{"compound": "C15 LaRu2", "method": "DFT (r2SCAN)", "remark": "has imaginary modes; without LO-TO splitting", "highest zone-center phonon [cm⁻¹]": 226}
{"compound": "AgCoS2", "space_group": "P6_3/mmc", "method": "DFT (r2SCAN)", "remark": "without LO-TO splitting", "highest zone-center phonon [cm⁻¹]": 415}
{"compound": "RbBe4As3", "space_group": "P4/mmm", "method": "AM05", "remark": "without LO-TO splitting", "highest zone-center phonon [cm⁻¹]": 553}
{"compound": "CaMgGa2", "space_group": "Fm-3m", "method": "DFT (PBEsol)", "remark": "without LO-TO splitting", "highest zone-center phonon [cm⁻¹]": 210}
{"compound": "Au2CdSiTe4", "space_group": "I-42m", "method": "PET-MAD-S 1.6 (machine-learned potential)", "remark": "without LO-TO splitting", "highest zone-center phonon [cm⁻¹]": 327}
{"compound": "Ca4NAsTe", "space_group": "Cmcm", "method": "PET-OMat-S (machine-learned potential)", "remark": "without LO-TO splitting", "highest zone-center phonon [cm⁻¹]": 467}
{"compound": "Ba3La6CoIr2", "space_group": "P-31m", "method": "MACE-MPA-0 (machine-learned potential)", "remark": "without LO-TO splitting", "highest zone-center phonon [cm⁻¹]": 131}
{"compound": "Ga2Si2O7", "space_group": "C2/c", "method": "DFT (r2SCAN)", "remark": "without LO-TO splitting", "highest zone-center phonon [cm⁻¹]": 1120}
{"compound": "RbAgF5", "space_group": "C2/m", "method": "PET-MAD-S 1.6 (machine-learned potential)", "remark": "without LO-TO splitting", "highest zone-center phonon [cm⁻¹]": 599}
{"compound": "Ba3GdInS6", "space_group": "R-3c", "method": "r2SCAN+rVV10", "remark": "without LO-TO splitting", "highest zone-center phonon [cm⁻¹]": 315}
{"compound": "YAgO2", "space_group": "R-3m", "method": "DFT (r2SCAN)", "remark": "without LO-TO splitting", "highest zone-center phonon [cm⁻¹]": 609}
{"compound": "Cu4SSeTe2", "space_group": "P3m1", "method": "MACE-MPA-0 (machine-learned potential)", "remark": "without LO-TO splitting", "highest zone-center phonon [cm⁻¹]": 251}